DFT results

compound; space group; method; result; experimental value
WMo3Te2Se2S4; P3m1; r2SCAN+rVV10; "shear modulus 35.6 GPa; Young's modulus 87.3 GPa; Poisson ratio 0.23; density 6.87 g/cm³; hydrostatic bulk modulus 40.3 GPa"; -
TiAsTe; Immm; r2SCAN+rVV10; "shear modulus 73.4 GPa; Young's modulus 174 GPa"; -
Sr4TiNb3O12; Im-3m; r²SCAN; "shear modulus 98 GPa; Young's modulus 250 GPa"; -
TiMnCoNiSb₂; R3m; r²SCAN; "shear modulus 66 GPa; Young's modulus 170 GPa"; -
defect chalcopyrite cadmium aluminum selenide; I-4; r²SCAN; "shear modulus 21 GPa; Young's modulus 53 GPa"; -
Zr10C9; C2/c; r²SCAN; "shear modulus 157 GPa; Young's modulus 377 GPa"; -
cadmium telluride CdTe₂; Pa-3; r2SCAN+rVV10; "shear modulus 18 GPa; Young's modulus 47 GPa"; -
NdO(OH); P2₁; r2SCAN+rVV10; "shear modulus 45 GPa; Young's modulus 117 GPa"; -
Zr₈C₃N₄; C2/m; r²SCAN; "shear modulus 158 GPa; Young's modulus 384 GPa"; -
Co-Ni compound CoNi; Pmma; GGA-PBEsol; "shear modulus 110 GPa; Young's modulus 286 GPa"; CoNi (fcc, Fm-3m): shear modulus 69.6 GPa, Young's modulus 183.4 GPa (tensile test)
Au2InSb; Pm; r²SCAN; "shear modulus 21.1 GPa; Young's modulus 58.2 GPa; Poisson ratio 0.38; density 11.9 g/cm³; hydrostatic bulk modulus 77.5 GPa; universal anisotropy index 2.4"; -
barium nickel rhodium phosphide BaNiRhP₂; I-4m2; r²SCAN; "shear modulus 30.4 GPa; Young's modulus 81.0 GPa; Poisson ratio 0.33; density 6.21 g/cm³; hydrostatic bulk modulus 80.2 GPa; universal anisotropy index 1.4"; -